Computed values

According to DFT (r2SCAN), hexagonal BaY₃Ru (space group No. 194) has a mean Bader charge (Ba) of 0.70 e, a mean Bader charge (Y) of 0.67 e and a mean Bader charge (Ru) of -2.72 e.
According to DFT (r2SCAN), orthorhombic Zr₅Si₂As₂ (space group No. 64) has a mean Bader charge (Zr) of 1.36 e, a mean Bader charge (Si) of -1.68 e and a mean Bader charge (As) of -1.71 e.
According to DFT (r2SCAN), CaZr2S4 (space group Cmcm) has a mean Bader charge (Ca) of 1.54 e, a mean Bader charge (Zr) of 1.96 e and a mean Bader charge (S) of -1.36 e.
According to DFT (r2SCAN), monoclinic Ba₄LaPd₃O₁₂ (space group No. 12) has a mean Bader charge (Ba) of 1.62 e, a mean Bader charge (La) of 2.08 e, a mean Bader charge (Pd) of 1.48 e and a mean Bader charge (O) of -1.08 e.